First-principles data

monoclinic Ca1 Pb2 Sr1 Te4 (P2/m) / TM / unit cell volume 274.5 Å³ / number of formula units Z 1
tetragonal Cs1 F4 Mn1 (P4/mbm) / r2SCAN+U+rVV10 / unit-cell volume (12 atoms) 199.7 Å³ / volume per atom 16.64 Å³
ScLiO2 (R-3m) / PBEsol / unit cell volume (hexagonal axes) 148.8 Å³ / number of atoms in the cell 12
orthorhombic Li1 N1 O1 Th1 (Pnma) / r2SCAN / volume of the conventional unit cell (16 atoms) 234.9 Å³
Hg8Bi (P-1) / r2SCAN+rVV10 / cell volume V 237.6 Å³ / number of formula units Z 1 / volume per atom 26.40 Å³
tetragonal Nb2 Tl1 (I4/mmm) / LDA / volume of the conventional unit cell (6 atoms) 113.6 Å³
CaZrCu2 (P4/mmm) / optB88-vdW / cell volume V (Z = 1) 79.18 Å³
niningerite (magnesium sulphide) / LDA / cell volume (8 atoms) 135.2 Å³
chalcopyrite copper aluminum telluride / revTPSS / cell volume V (16 atoms) 434.6 Å³
orthorhombic dicobalt carbide (Pnnm) / MACE-MPA-0 (machine-learned potential) / conventional cell volume (6 atoms) 54.89 Å³ / volume per atom 9.149 Å³
In2Bi3Sb (P-6m2) / LDA (remark: doubtful: the k-mesh, or the interpolation on it, may be too coarse) / cell volume (6 atoms) 171.7 Å³ / volume per atom 28.62 Å³
orthorhombic Al4 Dy1 Ni1 (Cmcm) / r2SCAN / unit-cell volume (Z = 4) 406.8 Å³
orthorhombic gallium oxide chloride (Pmmn) / rVV10 / cell volume V (6 atoms) 98.81 Å³
diamond cubic elemental silicon (Fd-3m) / SevenNet-l3i5 (machine-learned potential) / unit cell volume 163.4 Å³ / number of atoms in the cell 8 / volume per atom 20.42 Å³
monoclinic Cu1 In1 La1 Se2 Te1 (Pm) / PET-OMAD-S (machine-learned potential) / unit-cell volume (12 atoms) 327.2 Å³ / volume per atom 27.26 Å³
tetragonal Ga2 Ir2 La1 (P4/nmm) / r2SCAN / cell volume 189.3 Å³ / number of formula units Z 2 / volume per atom 18.93 Å³
monoclinic Au3 In1 Pd6 (P21/m) / r2SCAN / cell volume V (Z = 2) 322.8 Å³
trigonal Al2 Co1 Hf1 Ru2 (P-3m1) / r2SCAN / cell volume 83.88 Å³ / number of formula units Z 1
orthorhombic Ga1 Hf1 Ta1 (Fmmm) / PBEsol / cell volume 423.1 Å³ / number of atoms in the cell 24
Au7In2Ga2 (C2/m) / r2SCAN / unit cell volume 439.1 Å³ / number of atoms in the cell 22
cubic palladium (Fm-3m) / PBE / unit cell volume (4 atoms) 60.95 Å³
cubic Laves phase HfZn2 / r2SCAN+rVV10 / cell volume 382.1 Å³ / number of formula units Z 8 / volume per atom 15.92 Å³
trigonal Bi7 K3 Se12 (P-3) / r2SCAN+rVV10 / cell volume V 731.3 Å³ / number of formula units Z 1
monoclinic Na2 P1 S2 Sc1 Se2 (P2/m) / optPBE-vdW / cell volume (Z = 1) 171.7 Å³
monoclinic Br1 Cr3 Mn1 S5 (Cm) / r2SCAN / cell volume (Z = 2) 377.2 Å³
monoclinic Ge1 O2 Sn1 (Cm) / rev-vdW-DF2 / unit cell volume (16 atoms) 265.0 Å³
trigonal Al1 Ga2 P3 (P3m1) / GFN1-xTB (tight binding) / conventional cell volume 132.7 Å³ / number of formula units Z 1
cubic Al4 Ca1 La1 (F-43m) / r2SCAN / unit cell volume (24 atoms) 524.6 Å³
face-centered cubic elemental mercury / optB88-vdW / unit cell volume (4 atoms) 122.3 Å³
zinc-blende tantalum monocarbide / PBE / cell volume V (Z = 4) 113.0 Å³
Mo2Ti3N5 (Immm) / PET-OMat-S (machine-learned potential) / unit-cell volume (Z = 2) 196.6 Å³ / volume per atom 9.829 Å³
tetragonal O5 Sn1 W1 (I4mm) / LDA+U / cell volume V (Z = 2) 258.2 Å³